Computed values

MoPt<sub>6</sub>Zn (No. 123) by DFT-r2SCAN -> convex hull distance ΔE<sub>hull</sub> 0.0 meV atom⁻¹, cohesion energy 5.51 eV atom⁻¹, density of states at the Fermi energy 0.51 per eV per atom, unenhanced Sommerfeld coefficient γ 9.60 mJ/(mol K²), density ρ 18.42 g/cm^3, heat of formation with spin-orbit effects included -0.344 eV atom⁻¹
BaIr2Ru (R3m) by PBEsol+DMFT -> γ 17.152 mJ/(mol K²)